We ran DFT-r2SCAN on KLiF2 (Pna21) and found that its theoretical density is 2.49 g/cm^3, its energy relative to competing phases is 54 meV atom⁻¹ and its atomisation energy per atom is 4.04 eV/atom.
We ran DFT-r2SCAN on YPd₂Cd (Fm3̄m, No. 225) and found that its theoretical density is 9.01 g/cm^3, its atomisation energy per atom is 4.10 eV/atom and its density of states at the Fermi level is 0.47 per eV per atom.
When PdTiF₈ (Imm2, No. 44) is calculated with DFT-PBE, the theoretical density is 3.72 g/cm^3, the energy relative to competing phases is 21 meV atom⁻¹ and the atomisation energy per atom is 4.08 eV/atom.
We ran DFT-PBE on LiCuAl₂S₄ (I4̄, No. 82) and found that its theoretical density is 2.71 g/cm^3 and its atomisation energy per atom is 4.08 eV/atom.
When Ac₂CuGa (Fm3̄m, No. 225) is calculated with DFT-PBEsol, the theoretical density is 8.88 g/cm^3 and the density of states at the Fermi level is 0.82 per eV per atom.
When La4Ni3O8 (I4/mmm) is calculated with r2SCAN+U, the theoretical density is 6.87 g/cm^3 and the energy relative to competing phases is 122 meV atom⁻¹.
When CuAlCr₂Se₄ (I4̄, No. 82) is calculated with r2SCAN+rVV10, the theoretical density is 4.68 g/cm^3, the energy relative to competing phases is 197 meV atom⁻¹, the atomisation energy per atom is 3.85 eV/atom and the density of states at the Fermi level is 0.38 per eV per atom.
When BiIrS₃ (Pnma, No. 62) is calculated with r2SCAN+rVV10, the theoretical density is 8.26 g/cm^3 and the atomisation energy per atom is 4.37 eV/atom.
When CsCu2NbTe4 (Ama2) is calculated with r2SCAN+rVV10, the theoretical density is 5.60 g/cm^3, the energy relative to competing phases is -10 meV atom⁻¹ and the atomisation energy per atom is 3.82 eV/atom.
When LiZnInS2 (R3m) is calculated with DFT-r2SCAN, the theoretical density is 4.14 g/cm^3 and the energy relative to competing phases is 58 meV atom⁻¹.
We ran r2SCAN+U on SrLaMnFeO₆ (R3, No. 146) and found that its theoretical density is 6.21 g/cm^3 and its energy relative to competing phases is -18 meV atom⁻¹.
We ran r2SCAN+rVV10 on Rb₂MnCl₄F₂ (I4/mmm, No. 139) and found that its theoretical density is 3.16 g/cm^3, its energy relative to competing phases is 36 meV atom⁻¹ and its atomisation energy per atom is 3.54 eV/atom.
When Ta₂ReB₂ (P4/mbm, No. 127) is calculated with DFT-r2SCAN, the theoretical density is 15.89 g/cm^3, the energy relative to competing phases is -37 meV atom⁻¹, the atomisation energy per atom is 7.94 eV/atom and the density of states at the Fermi level is 0.29 per eV per atom.
When Ca₂GeH₂ (I4/mmm, No. 139) is calculated with r2SCAN+rVV10, the theoretical density is 3.01 g/cm^3, the energy relative to competing phases is 101 meV atom⁻¹, the atomisation energy per atom is 3.26 eV/atom and the density of states at the Fermi level is 0.13 per eV per atom.
We ran DFT-r2SCAN on NaBaPdH₃ (P6₃/mmc, No. 194) and found that its theoretical density is 4.64 g/cm^3, its energy relative to competing phases is -8 meV atom⁻¹ and its atomisation energy per atom is 2.88 eV/atom.
We ran r2SCAN+rVV10 on Cu₂MgMn₃O₈ (R3̄m, No. 166) and found that its theoretical density is 5.30 g/cm^3 and its atomisation energy per atom is 5.00 eV/atom.